Calculated properties

formula; symmetry; case; theory; remark; result
MgYKSe3; Cmcm, no. 63; -; r²SCAN+rVV10; -; "occupation n_3p per K atom 6.0; centre of gravity of the occupied K 3p states with respect to the top of the valence band -13.13 eV; occupation n_4d per Y atom 1.8; occupation n_4p per Se atom 5.0; centre of gravity of the occupied Se 4p states with respect to the top of the valence band -1.53 eV"
Na3Mg2FeO6; C2/m; -; r²SCAN+U shifted to the HSE06 gap; -; "calculated onset–gap separation (E_onset − E_gap) 0.40 eV; lowest photon energy with direct absorption coefficient α_dir ≥ 10 μm⁻¹ 2.84 eV; α_direct at λ = 589 nm 0.00 per μm; limiting efficiency of a 0.5-micrometre-thick solar cell based on the direct absorption spectrum 6.0 %"
SrZnMnF6; P312; at 300 K; r²SCAN+U; -; "phonon thermal conductivity 2.7 W/(m·K); lattice thermal conductivity without isotope scattering 2.7 W/(m·K); κ_L at 100 nm grain size 2.2 W/(m·K); thermal diffusivity α (lattice only) 1.1 mm²/s; isochoric heat capacity Cv 2.50 MJ/(m³ K); C_v-weighted anharmonic phonon linewidth as % of frequency 4.4"
ZrNi4Ga2Al; R-3m; -; DFT-r2SCAN; -; "CIELAB lightness L* 78; CIELAB a* (+ red, − green) -4; CIE b* 10; CIELAB chroma C* 11"
NbTaC2; P4/mmm, no. 123; -; DFT-r2SCAN; -; "√⟨v_F²⟩ 9.04 10⁵ m/s; plasma frequency along the a axis 7.83 eV; b-axis plasma energy ħω_p 7.83 eV; ħω_p,c 8.02 eV"
RbLiMoO4; Cc; Ni on Li's site, in the growth that favours it most; r²SCAN with HSE06 band edges; -; formation energy with the Fermi level at midgap 0.57 eV
Al3GaW3Ge2; C2, no. 5; -; DFT-r2SCAN; -; calculated band gap with SOC 0.00 eV
2H-MoS2; P63/mmc, no. 194; molybdenum-site scandium, in the growth that favours it most; r²SCAN+rVV10 with HSE06 band edges; further charges may be stable; formation energy with the Fermi level at midgap 2.23 eV
LiMgTlO3; Imm2; -; r²SCAN+rVV10; doubtful: it includes the strain energy of another functional's geometry; E_f -1.88 eV per atom
RuCoSr4O8; Cmmm, no. 65; -; r²SCAN+U; -; m_e* 9.40 m0
Heusler AlHfCu2(110) surface; Fm-3m, no. 225; -; DFT-r2SCAN; -; adsorption energy of intact N2 (r²SCAN) -1.39 eV
NiZnP4O12; C2/c, no. 15; -; r²SCAN+U and HSE06; -; "frequency of the strongest IR mode 997 cm^-1; highest infrared intensity among the vibrational modes 2706 km/mol; total infrared intensity 12757 km/mol; ω_LO,max 1372 cm^-1"
I41md NbAs(001) on I4/mcm Mo5Si3(100); -; -; r²SCAN+rVV10; -; shortest nearest-neighbour distance across the interface 2.53 Å
PmNd2Na3Te6; C2/m, no. 12; -; r²SCAN+rVV10; -; "Pm–Te nearest-neighbor distance 3.16 Å; Nd–Te nearest-neighbor distance 3.17 Å; Na–Te nearest-neighbor distance 3.22 Å"
PdMgCuO4; Imma, no. 74; -; r²SCAN+U; -; average spin moment per Cu atom including induced moments 1 Bohr magnetons
Al2Cu2Te3S; C2, no. 5; at 600 K; r²SCAN+rVV10; -; "frequency at 50% cumulative lattice thermal conductivity for 100 nm grains 44 cm^-1; frequency at 90% cumulative lattice thermal conductivity for 100 nm grains 83 cm^-1"
Cd4Na3; Immm, no. 71; -; r²SCAN+rVV10; -; "ratio of the second-largest to the largest principal plasma energy 0.83; total solar absorptance of a smooth, flat surface 17 %; T_vis (daylight, 10 nm thick film) 35 %; localized surface plasmon resonance quality factor −ε_1/ε_2 at 633 nm 2.33; reflectivity R(λ = 633 nm) 82 %; difference in %R between polarizations (λ = 633 nm) 24 points"
CuTaHf; P4/nmm, no. 129; -; DFT-r2SCAN; -; "real part of the relative permittivity at 633 nm 8.4; Im(ε) at 633 nm 21"
Cu3V; Fm-3m, no. 225; -; PET-OMat-S (machine-learned potential); -; "single-crystal elastic constant C44 113.6 GPa; polycrystalline Poisson's ratio ν (Hill average) 0.353"
Ni2V3Nb; Fmm2, no. 42; -; r²SCAN+rVV10; -; E_f -0.06 eV per atom
In2MgO4; P4122, no. 91; -; DFT-r2SCAN; -; "mean atoms-in-molecules (AIM) basin volume for Mg 4.6 Å3; mean atoms-in-molecules (AIM) basin volume for In 13.1 Å3; mean atoms-in-molecules (AIM) basin volume for O 14.2 Å3"
HfVP3O12; R3c, no. 161; -; r²SCAN with spin–orbit coupling; -; "valence-band spin splitting 0.00 meV; conduction-band spin splitting 0.00 meV"
TiAlMg30O32; P4/mmm, no. 123; -; r²SCAN+U; -; Ti atomic magnetic moment μ(Ti) 1.79 Bohr magnetons
AlInCu2Se3S; P1, no. 1; valence-band holes; r²SCAN with spin–orbit coupling; The undoped crystal's own electrons and holes change the coefficient by 10 μV/K or more up to 10¹⁹ per cm³ at 900 K, and the second set's often at heavier doping and lower temperature too. Those values hang on the gap, and on giving electrons and holes the same relaxation time. r2SCAN usually makes a gap too narrow. HSE06 gives these bands a gap of 1.55 eV; "Seebeck coefficient α for a doping density of 1e+18/cm³ at 300 K 571 μV K⁻¹; Seebeck coefficient α for a doping density of 1e+19/cm³ at 300 K 376 μV K⁻¹; Seebeck coefficient α for a doping density of 1e+20/cm³ at 300 K 205 μV K⁻¹; Seebeck coefficient α for a doping density of 1e+21/cm³ at 300 K 90 μV K⁻¹"
PtNiMn6; P4/mmm, no. 123; -; DFT-r2SCAN; -; volume 13.8 Å³/atom
ZnLuKS3; Cmcm, no. 63; -; DFT-r2SCAN; -; splitting of the top two valence bands 0.03 eV
In5PdSc6; Cmmm, no. 65; -; DFT-r2SCAN; -; "d ln μ/d ln V of the magnetic moment μ 1.14; bulk modulus 77.3 GPa"
SrU2S5; P21/c; -; DFT-r2SCAN; -; calculated band gap 0.25 eV
Mo3Ru3Ga2; R3m; +1% biaxial strain in the (0001) plane; mBEEF; -; electronic density of states near the Fermi level (within about 0.2 eV) 0.295 states/eV per atom
HfAl2Ba3O8; P-3m1, no. 164; -; DFT-r2SCAN; has imaginary modes; "optical dielectric constant 3.63; refractive index (RI) 1.90; Δn 0.039; reflectance R (hν < E_g) 0.097; electronic polarizability 23.6 Å³ per formula unit; ω_LO,max 936 cm^-1"
amorphous Si82P18 oxide; -; -; r²SCAN+rVV10; a learned potential made the glass; "ρ 2.310 g/cm³; tensile modulus 62.289 GPa; average cation coordination number 4.025; mean bond distance 1.609 Å; ΔE_form -2.811 eV per atom"
WYB4; P6/mmm, no. 191; -; SCAN; -; E_f -0.43 eV per atom